DFT results

At the r2SCAN+rVV10 level, amorphous Sb23Te42S35 (remark: a learned potential made the glass) shows a density of 4.898 g/cm³, a Young's modulus of 20.655 GPa, a mean coordination of 2.380, a mean bond length of 2.631 Å and a formation energy of -0.045 eV/atom.